Simulation summary

Within DFT (r2SCAN), MgNiIr2 (space group C2/m, No. 12) is found to have a sizes of spin moments (with spin-orbit coupling, Ni) of 0.71 μB, a sizes of spin moments (with spin-orbit coupling, Ir) of 0.20 μB and a net spin moment (with spin-orbit coupling) of 1.05 μB per formula unit.

N-type carriers in alpha-plumbous oxide (space group P4/nmm, No. 129) was studied in HSE06 + SOC, where its Seebeck coefficient at 300 K (doping 1e+18 per cm³) equals -419 μV/K, its Seebeck coefficient at 300 K (doping 1e+19 per cm³) equals -227 μV/K and its Seebeck coefficient at 300 K (doping 1e+20 per cm³) equals -75 μV/K.

YWMnSi2 (space group I-4m2, No. 119) was studied in DFT (r2SCAN), where its states at the Fermi level per eV per atom of its element (Y 4d) equals 0.73, its states at the Fermi level per eV per atom of its element (W 5d) equals 0.93, its states at the Fermi level per eV per atom of its element (Mn 3d) equals 0.59 and its states at the Fermi level per eV per atom of its element (Si 3p) equals 0.13.

Within DFT (r2SCAN), PdSb2O6 (space group P42/mnm, No. 136) is found to have a net magnetic moment of 0.0 μB per atom.

Ba2Pt3CuSi4 (space group P-4m2, No. 115) was studied in DFT (r2SCAN), where its states at the Fermi level equals 0.53 per eV per atom.

Within r2SCAN on a learned potential's paths, vacancy-mediated Mg self-diffusion in geikielite (magnesium titanium trioxide) (ion charge: 2, path: the easiest that leads in all three directions) is found to have a migration barrier in all three directions of 1.12 eV.

Within r2SCAN+U, BaCaCoO4 (space group P21/m, No. 11) is found to have an elastic constant (C46) of -6.3 GPa.

ordered HgTe0.2Se0.8 (space group P3m1, No. 156) was studied in DFT (PBEsol), where its net magnetic moment equals 0.0 μB per atom.